Calculated properties

Crystal  Space group  Functional  Result
scandium monosulfide (ScS)  P63/mmc  PET-OMAD-S (machine-learned potential)  entropy at 298.15 K 50.58 J/(mol K)
CuSbSr  P-6m2  r²SCAN+rVV10  E_hull 36 meV per atom; E_coh 3.75 eV atom⁻¹; DOS at the Fermi level 0.21 per eV per atom; unrenormalised electronic heat capacity coefficient 1.47 mJ/(mol K²); ρ_calc 5.82 g/cm³; formation enthalpy with spin-orbit coupling -0.794 eV atom⁻¹
calcium peroxide (CaO2)  C2/c  PBEsol  direction-averaged CLTE at 300 K 12.59 ppm/°C; average Grüneisen parameter at 300 K 1.384; Cp (300 K) 61.14 J/(mol K); entropy at 298.15 K 60.78 J/(mol K)
Mg3Pt2Zn2  C2/m  r2SCAN  E_hull 105 meV per atom; E_coh 3.32 eV atom⁻¹; DOS at the Fermi level 0.30 per eV per atom; unrenormalised electronic heat capacity coefficient 4.97 mJ/(mol K²); ρ_calc 8.99 g/cm³; formation enthalpy with spin-orbit coupling -0.523 eV atom⁻¹
MnS6Zr3  Cmc21  r2SCAN  E_hull 97 meV per atom; E_coh 5.40 eV atom⁻¹; DOS at the Fermi level 0.33 per eV per atom; unrenormalised electronic heat capacity coefficient 7.7 mJ/(mol K²); ρ_calc 4.41 g/cm³
PaPb2Rb2S6  C2/m  r²SCAN+rVV10  E_hull 74 meV per atom; E_coh 4.25 eV atom⁻¹; DOS at the Fermi level 0.48 per eV per atom; unrenormalised electronic heat capacity coefficient 12.5 mJ/(mol K²); ρ_calc 4.97 g/cm³; formation enthalpy with spin-orbit coupling -1.193 eV atom⁻¹
CaPo4Y2  C2/m  r²SCAN+rVV10, harmonic  band-edge frequency ratio f_upper/f_lower of the first phononic bandgap calculated with r2SCAN (1 if no gap exists) 1.18; r2SCAN ZPE 18.4 meV per atom; r2SCAN phonon entropy Sph(298 K) 329.0 J/(mol K)
AgAu2Ti  P4/mmm  r2SCAN  E_hull 68 meV per atom; E_coh 3.90 eV atom⁻¹; DOS at the Fermi level 0.53 per eV per atom; unrenormalised electronic heat capacity coefficient 5.00 mJ/(mol K²); ρ_calc 13.25 g/cm³; formation enthalpy with spin-orbit coupling -0.315 eV atom⁻¹